DFT results

Calculations on Li2SrSnSe4 (space group I-42m) with HSEsol yield a cell volume V (Z = 2) of 395.8 Å³ and a volume per atom of 24.74 Å³.

With r2SCAN+D4, we obtain for LaIF2 (space group R-3m) a cell volume V (hexagonal axes, Z = 6) of 538.3 Å³ and a volume per atom of 22.43 Å³.

Calculations on WPbBaO6 (space group P312) with LDA+U yield a cell volume V of 143.5 Å³ and a number of formula units Z of 1.

Calculations on zinc telluride with DFT-PBEsol yield a cell volume V (8 atoms) of 223.2 Å³.

With rev-vdW-DF2, we obtain for hafnium molybdate (space group P-3m1) a cell volume V (Z = 1) of 176.9 Å³ and a volume per atom of 16.08 Å³.

Calculations on BiAsS2 (space group P3m1) with vdW-DF-cx yield a cell volume V (Z = 3) of 287.8 Å³ and a volume per atom of 23.99 Å³.

Calculations on AlNa3S3 (space group P21/c) with DFT-r2SCAN yield a cell volume V of 621.9 Å³ and a number of formula units Z of 4.

Calculations on HfPd6Ge4 (space group P-6m2) with DFT-HSE06 yield a cell volume V (11 atoms) of 173.6 Å³.

Calculations on Ta2NbW3C5 (space group P1) with optB88-vdW yield a cell volume V (Z = 1) of 129.1 Å³.

Calculations on zinc blende magnesium selenide (space group F-43m) with DFT-PBEsol yield a cell volume V of 209.2 Å³ and a number of formula units Z of 4.

Calculations on SnGe7C4 (space group C2) with DFT-HSE06 yield a cell volume V of 376.5 Å³, a number of formula units Z of 2 and a volume per atom of 15.69 Å³.

Calculations on alpha-PbO2-type calcium chloride with r2SCAN+rVV10 yield a cell volume V (Z = 4) of 326.6 Å³.

Calculations on MgZnPb4Sn2Se4S4 (space group Pm) with PET-OMat-S (machine-learned potential) yield a cell volume V (16 atoms) of 432.2 Å³.

Calculations on cadmium phosphate (space group P21/c) with DFT-r2SCAN yield a cell volume V of 346.8 Å³, a number of atoms in the cell of 26 and a volume per atom of 13.34 Å³.

With r2SCAN+D3(BJ), we obtain for TaAgI6 (space group C2/m) a cell volume V (Z = 2) of 591.4 Å³ and a volume per atom of 36.96 Å³.

Calculations on CdAg2GeSeTe3 (space group Cm) with DFT-PBEsol yield a cell volume V (Z = 2) of 475.6 Å³.

Calculations on PtWZr6 (space group I4/mmm) with DFT-r2SCAN yield a cell volume V (16 atoms) of 331.8 Å³ and a volume per atom of 20.74 Å³.

Calculations on SnSi5 (space group P3m1) with DFT-PBEsol yield a cell volume V (12 atoms) of 265.4 Å³.

Calculations on Pd2RhFe (space group P4/mmm) with PET-OMat-S (machine-learned potential) yield a cell volume V (4 atoms) of 57.32 Å³.

With DFT-r2SCAN, we obtain for Na17Ba14CaN6 (space group P-1) a cell volume V of 1570 Å³ and a number of atoms in the cell of 38.

With r2SCAN+rVV10, we obtain for LiGeSi2As3 (space group Pnma) a cell volume V of 633.9 Å³ and a number of formula units Z of 4.

With DFT-PBEsol, we obtain for PdSrO3 (space group P63/mmc) a cell volume V of 133.2 Å³ and a number of atoms in the cell of 10.

Calculations on fluorite-type In2Pt with DFT-PBE yield a cell volume V (Z = 4) of 274.3 Å³.

Calculations on NiAs-type niobium monosulfide with r2SCAN+rVV10 yield a cell volume V (Z = 2) of 62.87 Å³ and a volume per atom of 15.72 Å³.